Computed values

When SrCeCu<sub>2</sub>Ge<sub>2</sub> (P-3m1) is calculated with r2SCAN, the unit-cell volume is 128.8 Å³ and the number of formula units Z is 1.
When SrTa<sub>2</sub>Cl<sub>12</sub> (I-42d) is calculated with r2SCAN+rVV10, the unit-cell volume (Z = 4) is 1643 Å³ and the volume per atom is 27.38 Å³.
When C<sub>3</sub>NH<sub>5</sub>Br (P-1) is calculated with rVV10, the unit-cell volume is 213.7 Å³ and the number of atoms in the cell is 20.
We ran PBEsol on Ba<sub>2</sub>MgGa<sub>2</sub>As<sub>4</sub> (C2/m) and found that its unit-cell volume (18 atoms) is 451.1 Å³.
We ran r2SCAN on Na<sub>5</sub>LiO<sub>6</sub> (R32) and found that its unit-cell volume (hexagonal axes) is 427.7 Å³ and its number of formula units Z is 3.
When Ni<sub>3</sub>Fe<sub>2</sub>Co (Amm2) is calculated with PBEsol, the unit-cell volume (Z = 2) is 127.6 Å³.
We ran r2SCAN on Ta<sub>2</sub>W<sub>3</sub>CN<sub>4</sub> (P-6m2) and found that its unit-cell volume (Z = 1) is 106.1 Å³ and its volume per atom is 10.61 Å³.
We ran r2SCAN+rVV10 on GdCo(NH2)6 (R-3) and found that its unit-cell volume (hexagonal axes) is 448.8 Å³, its number of atoms in the cell is 60 and its volume per atom is 7.480 Å³.
When KTl<sub>3</sub>I<sub>4</sub> (Cmmm) is calculated with PBEsol, the unit-cell volume is 662.8 Å³, the number of atoms in the cell is 16 and the volume per atom is 41.43 Å³.
When Sr4Cu4AsPBi2 (P-6m2) is calculated with PBEsol, the unit-cell volume is 288.5 Å³, the number of formula units Z is 1 and the volume per atom is 24.04 Å³.
When Te (tellurium) (P4<sub>1</sub>) is calculated with MACE-MPA-0+D3(BJ) (machine-learned potential) (remark: doubtful), the unit-cell volume is 131.7 Å³ and the number of atoms in the cell is 4.
We ran rMS-RPBEl on Cs<sub>6</sub>Au<sub>4</sub>BrCl (I4/mmm) and found that its unit-cell volume is 1106 Å³ and its number of formula units Z is 2.
We ran r2SCAN on La<sub>8</sub>CoCu<sub>2</sub> (C2/m) and found that its unit-cell volume is 647.0 Å³ and its number of atoms in the cell is 22.
When Au<sub>5</sub>ZnAl<sub>2</sub> (Cmmm) is calculated with r2SCAN, the unit-cell volume is 261.4 Å³ and the number of atoms in the cell is 16.
When TaZrMo<sub>2</sub>P<sub>4</sub> (Amm2) is calculated with AM05, the unit-cell volume is 244.1 Å³ and the number of formula units Z is 2.
We ran PBEsol on In8PAs7 (I-42m) and found that its unit-cell volume is 892.2 Å³ and its number of atoms in the cell is 32.
When KCr<sub>3</sub>Se<sub>3</sub>S<sub>2</sub> (P2<sub>1</sub>/m) is calculated with PBE, the unit-cell volume is 375.7 Å³, the number of formula units Z is 2 and the volume per atom is 20.87 Å³.
When Ac2Pt (Pnma) is calculated with r2SCAN, the unit-cell volume is 474.0 Å³ and the number of atoms in the cell is 12.
We ran HSE06 on LuGaH<sub>4</sub>F<sub>2</sub> (I4/mmm) and found that its unit-cell volume (Z = 2) is 233.8 Å³.
We ran HSE06 on BeCdSi<sub>2</sub>Sb<sub>4</sub> (I-4) and found that its unit-cell volume is 435.2 Å³ and its number of formula units Z is 2.
We ran PET-OMAD-S (machine-learned potential) on K<sub>2</sub>Na<sub>2</sub>HgAs<sub>2</sub> (R-3m) and found that its unit-cell volume (hexagonal axes, 21 atoms) is 689.1 Å³ and its volume per atom is 32.81 Å³.
We ran r2SCAN on Hf<sub>6</sub>Zr<sub>3</sub>N (Cmc2<sub>1</sub>) and found that its unit-cell volume is 832.4 Å³ and its number of formula units Z is 4.
When InSc<sub>3</sub>Ag<sub>2</sub> (P4/mmm) is calculated with SevenNet-0 (machine-learned potential) (remark: doubtful: it relaxed to a cell whose proportions differ from the given one's by over 8%), the unit-cell volume is 127.7 Å³ and the number of atoms in the cell is 6.
When V2NAs (P63/mmc) is calculated with r2SCAN, the unit-cell volume is 92.98 Å³ and the number of atoms in the cell is 8.
When Ba2Pt2Pd2Sb3 (I-4m2) is calculated with HSE06, the unit-cell volume is 458.9 Å³ and the number of atoms in the cell is 18.
When Cd<sub>3</sub>HgTe<sub>4</sub> (P-43m) is calculated with Stillinger-Weber (force field), the unit-cell volume is 271.3 Å³ and the number of formula units Z is 1.
We ran r2SCAN+rVV10 on CdGe2ZnO4 (Imm2) and found that its unit-cell volume (16 atoms) is 218.3 Å³.
When Tl<sub>5</sub>AsS<sub>4</sub>Cl<sub>2</sub> (Amm2) is calculated with r2SCAN+rVV10, the unit-cell volume is 697.2 Å³ and the number of formula units Z is 2.
We ran r2SCAN+U on KLaFe<sub>2</sub>O<sub>5</sub> (P4/mmm) and found that its unit-cell volume is 119.7 Å³ and its number of atoms in the cell is 9.
We ran r2SCAN on In3AlAs4 (R-3m) and found that its unit-cell volume (hexagonal axes, 24 atoms) is 523.1 Å³ and its volume per atom is 21.80 Å³.
When Ta<sub>4</sub>MnPt<sub>5</sub> (P4/mmm) is calculated with r2SCAN, the unit-cell volume is 158.5 Å³ and the number of formula units Z is 1.
We ran PBE+U on NaLi<sub>3</sub>InVO<sub>6</sub> (P1) and found that its unit-cell volume (Z = 1) is 154.8 Å³ and its volume per atom is 12.90 Å³.